Simulation summary

Calculations on Br<sub>6</sub>InNaPa (space group P-31c) with r2SCAN+rVV10 shifted to the HSE06 gap yield a direct-transition absorption onset at α = 1 × 10⁴ cm⁻¹ of 4.32 eV, a computed optical absorption onset relative to E<sub>g</sub> of 1.19 eV, a direct-transition absorption onset at α = 10 × 10⁴ cm⁻¹ of 4.56 eV, an α at 589 nm (direct transitions only) of 0.00 per μm and a η<sub>max</sub> of an ideal 0.5 μm thick solar cell (direct transitions only) of 0.4 %.